Calculated properties

formula & symmetry & method & result \\
\hline
Hf8Ti15TaO48 & Cm & r2SCAN & unit-cell volume (144 atoms) 1659 Å³ \\
Ni$_{2}$MnGa & Fm$\bar{3}$m & optB88-vdW & unit-cell volume (16 atoms) 194.7 Å³ \\
Ti3Mo2Co & P4/mmm & PET-OMat-S (machine-learned potential) & unit-cell volume 89.62 Å³; number of atoms in the cell 6 \\
Ti$_{5}$Ru$_{3}$ & P4/mmm & HISS & unit-cell volume 117.8 Å³; number of atoms in the cell 8 \\
Mg$_{6}$AgIn$_{3}$ & P2$_{1}$/m & r2SCAN & unit-cell volume (Z = 2) 431.4 Å³ \\
Mn$_{2}$Au & C2/c & r2SCAN & unit-cell volume 188.3 Å³; number of formula units Z 4 \\
Cs$_{3}$InO$_{3}$ & P2$_{1}$/c & HSE06 & unit-cell volume 718.8 Å³; number of atoms in the cell 28 \\
SrCoF5 & P21/c & r2SCAN & unit-cell volume (Z = 8) 734.7 Å³ \\